DFT results

| Compound | Space group | Theory | ΔE$_f$ [eV/atom] | expt. |
|---|---|---|---|---|
| Hf2VPtN | P4/mmm | DFT (r2SCAN) | -1.3 | - |
| Sc$_6$SiTe$_4$S | C2/m | r2SCAN+rVV10 | -1.4 | - |
| CaLaAlO$_4$ | I4mm | DFT (r2SCAN) | -3.5 | - |
| C$_{18}$H$_9$F$_4$N$_3$O$_4$ | P$\bar{1}$ | r2SCAN+rVV10 | -0.3 | - |
| InGaS$_2$Se | Cmc2$_1$ | r2SCAN+D3(BJ)-ATM | -0.8 | - |
| Sn$_2$GeSi | P$\bar{6}$m2 | DFT (r2SCAN) | 0.1 | - |
| AcHgIO$_6$ | P312 | DFT (r2SCAN) | -1.3 | - |
| CuNiO$_2$ | I4$_1$/amd | HSEsol | -1.1 | - |
| Li3CuCl6 | Cmc21 | DFT (r2SCAN) | -1.4 | - |
| Al2Se3 | R-3m | PET-OMat-S+D3(BJ) (machine-learned potential) | -0.8 | Al2Se3 (phase not stated): formation enthalpy = -135 kcal/mol, or -1.17 eV/atom (298 K) |
| Mg$_2$LaAs$_2$ | P$\bar{3}$m1 | PET-OMat-S (machine-learned potential) | -0.9 | - |
| AgAuAl$_2$O$_4$ | P$\bar{6}$m2 | DFT (r2SCAN) | -2.1 | - |